Calculated properties

At the r2SCAN+rVV10 level, ML Bi2Se3 on an Ag (100) electrode shows a work of adhesion W_adh for rigid separation of 0.822 J/m^2, an interfacial spacing of 2.46 Å, a contact work function of 4.33 eV and a change in vacuum level upon adsorption of the 2D material of 0.225 eV.
According to r2SCAN+rVV10, ML HfS2 on a Ti (10-10) electrode (remark: the sheet didn't stay whole) has a work of adhesion W_adh for rigid separation of 3.12 J/m^2, an interfacial spacing of 1.43 Å, a contact work function of 3.84 eV and a change in vacuum level upon adsorption of the 2D material of 1.30 eV.
According to r2SCAN+rVV10, monolayer MoSi2N4 on W(110) has a work of adhesion W_adh for rigid separation of 0.430 J/m^2, an interfacial spacing of 3.42 Å, a contact work function of 4.90 eV and a change in vacuum level upon adsorption of the 2D material of -0.946 eV.
At the r2SCAN+rVV10 level, ML SnSe on a NiAl (110) electrode shows a work of adhesion W_adh for rigid separation of 1.09 J/m^2, an interfacial spacing of 2.52 Å, a contact work function of 4.89 eV and a change in vacuum level upon adsorption of the 2D material of -0.543 eV.
At the r2SCAN+rVV10 level, ML MoSe2 on a Hf (0001) electrode shows a work of adhesion W_adh for rigid separation of 1.655 J/m^2, an interfacial spacing of 2.434 Å, a contact work function of 4.572 eV and a change in vacuum level upon adsorption of the 2D material of -0.055 eV.